crystal, symmetry, method, volume [Å³ per atom]
Y2ZrInO, P4/mmm, r²SCAN, 21
Ti8PdAuZn2, I4/mmm, r²SCAN+rVV10, 16
Mg2Al2O5, C2/m, r²SCAN, 9
Li2PdTeO6, Pnn2, r²SCAN, 10
calcium fluoride hydride (CaHF), Pmmn, HSE, 14
C8H14N4O, P-1, r²SCAN+rVV10, 8
LiCuS, P63/mmc, PET-OMat-S (machine-learned potential), 15
YPd8P2, C2/m, r²SCAN, 16
Ca2CoNi3, C2/m, r²SCAN, 15
Ra4SrO5, I4/m, PET-MAD-S 1.6 (machine-learned potential), 22
Ga2BiSb, P-4m2, r²SCAN+rVV10, 30
TbCo6Ge6, P6/mmm, r²SCAN, 13
ordered Cd0.25Zn0.75Se, Amm2, r²SCAN+rVV10, 24
CsLiO8BrCl, R3m, GGA-PBEsol, 16
Cs2CuPbF6, Fm-3m, GGA-PBEsol, 18
TaRu2Al, I-4m2, r²SCAN-L, 15